According to r2SCAN+rVV10, Pb2HgO2Cl2 (space group C2/m) (at 300 K) has a κL along a of 1.2 W/m-K, a lattice contribution to the b-axis thermal conductivity of 1.1 W/m-K and a κL,c of 0.80 W/m-K.